Computed values

Q: What does a calculation of effective masses (r2SCAN on HSE06's structure, without spin-orbit coupling) give for BaSrHfSnO6 (space group F-43m)?
A: The minimum eigenvalue of the hole effective-mass tensor is 1.98 m0, the largest principal effective mass of holes is 1.98 m0, the VB1–VB2 splitting at the VBM is 0.00 eV, the minimum energy separation to the next conduction band for states near the CBM is 0.60 eV and the minimum energy spacing between the highest and second-highest valence bands near the band edge is 0.00 eV.

Q: What does a calculation of effective masses (r2SCAN on HSE06's structure, without spin-orbit coupling) give for beta-Ga2O3 (space group C2/m)?
A: The minimum eigenvalue of the hole effective-mass tensor is 2.33 m0, the largest principal effective mass of holes is 6.89 m0, the VB1–VB2 splitting at the VBM is 0.51 eV, the minimum energy separation to the next conduction band for states near the CBM is 3.27 eV and the minimum energy spacing between the highest and second-highest valence bands near the band edge is 0.19 eV.

Q: What does a calculation of effective masses (r2SCAN on HSE06's structure, without spin-orbit coupling) give for ordered Ba0.5Sr0.5O (space group Pmmn)?
A: The minimum eigenvalue of the hole effective-mass tensor is 0.35 m0, the VB1–VB2 splitting at the VBM is 0.36 eV, the minimum energy separation to the next conduction band for states near the CBM is 0.00 eV, the minimum energy spacing between the highest and second-highest valence bands near the band edge is 0.12 eV, the energy separation between the CBM and the opposite-spin conduction band edge is 0.00 eV and the depth of the highest opposite-spin valence state below the valence band maximum is 0.00 eV.

Task: estimate the a calculation of effective masses (r2SCAN on HSE06's structure, without spin-orbit coupling) result for Ra2LuTaO6 (space group Fm-3m).
Answer: minimum eigenvalue of the hole effective-mass tensor 2.15 m0, largest principal effective mass of holes 2.15 m0, VB1–VB2 splitting at the VBM 0.01 eV, minimum energy separation to the next conduction band for states near the CBM 0.00 eV and minimum energy spacing between the highest and second-highest valence bands near the band edge 0.00 eV